First-principles data

formula & symmetry & system & method & result \\
\hline
AsPd$_{5}$Zn & P4/mmm & - & r2SCAN meta-GGA & net magnetization 0.00 μB/atom \\
C$_{12}$H$_{16}$B$_{2}$CaO$_{6}$ & P$\bar{1}$ & - & HSE06 hybrid DFT & computed band gap E$_{g}$ 5.16 eV \\
Am$_{2}$O$_{6}$ScTa & P2$_{1}$/c & - & r2SCAN meta-GGA & VB1–VB2 splitting in the spin channel of the VBM 0.00 eV \\
Fe$_{4}$HfMn & F$\bar{4}$3m & - & r2SCAN meta-GGA & electronic DOS at the Fermi energy 0.61 per eV per atom \\
Mn$_{2}$O$_{7}$Sr$_{3}$ & I4/mmm & - & r²SCAN+U and PBEsol+U & maximum polar LO phonon wavenumber 688 1/cm \\
As$_{2}$CaCoNi & I$\bar{4}$m2 & - & r2SCAN meta-GGA & incompressibility 87 GPa \\
ordered Y$_{3}$SiTe$_{1.5}$Se$_{0.5}$ & C2/m & - & r²SCAN+rVV10 & V/N 26.9 Å³/atom \\
CdGe(As$_{0.896}$P$_{0.104}$)$_{2}$ & I$\bar{4}$2d & random-alloy phase & HSE06 hybrid DFT & computed bowing parameter b of the energy gap 0.14 eV \\